PBEsol+DMFT gives ZrTaCr2C4 (R-3m) an electronic heat capacity coefficient γ of 28.504 mJ/(mol K²).
PBEsol+DMFT gives Co2PtNi (I4/mmm) an electronic heat capacity coefficient γ of 70.16 mJ/(mol K²).
PBEsol+DMFT gives LuNi3Si2 (P6/mmm) (+1% biaxial strain in the (0001) plane) an electronic heat capacity coefficient γ of 9.228 mJ/(mol K²).
PBEsol+DMFT gives Nb6C2N (P312) an electronic heat capacity coefficient γ of 7.641 mJ/(mol K²).
PBEsol+DMFT gives Ti2Cu3NiAl2 (Pn-3m) an electronic heat capacity coefficient γ of 10.032 mJ/(mol K²).
PBEsol+DMFT gives Y2TiInN (P4/mmm) an electronic heat capacity coefficient γ of 43.730 mJ/(mol K²).
PBEsol+DMFT gives Na2NiO2 (R-3m) an electronic heat capacity coefficient γ of 17.230 mJ/(mol K²).
PBEsol+DMFT gives Mg2CrMoN4 (P-6m2) (periodic 1/1 multilayer) an electronic heat capacity coefficient γ of 2.216 mJ/(mol K²).
PBEsol+DMFT predicts that BaRh2GeP (I4mm) has an electronic heat capacity coefficient γ of 5.120 mJ/(mol K²).
PBEsol+DMFT gives CsTiSe2 (C2/c) an electronic heat capacity coefficient γ of 25.436 mJ/(mol K²).
PBEsol+DMFT predicts that Co5WSi4 (P4/mmm) has an electronic heat capacity coefficient γ of 35.20 mJ/(mol K²).
PBEsol+DMFT predicts that TiSnS2Se2 (C2/m) has an electronic heat capacity coefficient γ of 2.778 mJ/(mol K²).
PBEsol+DMFT predicts that MgHfNi2 (Immm) has an electronic heat capacity coefficient γ of 7.080 mJ/(mol K²).
PBEsol+DMFT predicts that CrB4 (Immm) has an electronic heat capacity coefficient γ of 1.300 mJ/(mol K²).
PBEsol+DMFT predicts that a (11-20)-oriented Co2Cu3Al2 surface (R3m) (d_slab = 5.2 Å) has an electronic heat capacity coefficient γ of 105.00 mJ/(mol K²).
PBEsol+DMFT predicts that Zr2Sc4FeAs2 (Amm2) has an electronic heat capacity coefficient γ of 34.362 mJ/(mol K²).
PBEsol+DMFT predicts that Ti2SiPTe2 (P-4m2) has an electronic heat capacity coefficient γ of 5.652 mJ/(mol K²).
PBEsol+DMFT predicts that TaTiCo6 (Pmm2) has an electronic heat capacity coefficient γ of 39.360 mJ/(mol K²).
PBEsol+DMFT gives WRu4NiAl2 (R-3m) (-2.4% isotropic strain within the (10-10) plane) an electronic heat capacity coefficient γ of 15.584 mJ/(mol K²).
PBEsol+DMFT predicts that ScCoRhSn (Pmmm) (remark: doubtful: the result may owe much to the strain of another method's geometry) has an electronic heat capacity coefficient γ of 18.880 mJ/(mol K²).
PBEsol+DMFT predicts that HfNb2B4 (Immm) has an electronic heat capacity coefficient γ of 2.681 mJ/(mol K²).
PBEsol+DMFT gives Co2Ga2Se5 (P-3m1) (keeping the Mn2Ga2Se5 lattice) an electronic heat capacity coefficient γ of 46.188 mJ/(mol K²).
PBEsol+DMFT predicts that TaTi2S5Se (P3m1) has an electronic heat capacity coefficient γ of 6.138 mJ/(mol K²).
PBEsol+DMFT predicts that VWAl (P3m1) has an electronic heat capacity coefficient γ of 2.835 mJ/(mol K²).